Simulation summary

formula; symmetry; system; functional; atomic volume [Å^3/atom]
Al₂Ni₂PtCu; Amm2; -; DFT (PBEsol); 12.4
In₂Ag₂Te₃Se; Pc; -; PET-OMat-S (machine-learned potential); 33.5
Pd₂RuSi₄; R-3m; -; MACE-MPA-0 (machine-learned potential); 15.4
NiAgYB₂C; I-4m2; -; DFT (PBEsol); 11.9
BaAgIn2Ge; I4mm; -; r2SCAN meta-GGA; 26.3
Zn₃IrMg₂; R-3m; -; r2SCAN meta-GGA; 15.6
Ga₂InZn₆; P4/mmm; -; r2SCAN meta-GGA; 16.8
Ga₂Y₂Sc₃N₇; R3m; (0001) in-plane biaxial strain of +2.4%; SevenNet-l3i5 (machine-learned potential); 12.4
C13H15BrF4N2; Cc; -; r2SCAN+rVV10; 9.1
Be₂Ni; P-3m1; -; DFT (PBEsol); 8.4
ordered Ba₀.₅Ca₀.₅Mg₅; Pmmm; -; r2SCAN meta-GGA; 27.9
In2AlGaSe6; P1; -; HSE06 hybrid DFT; 27.7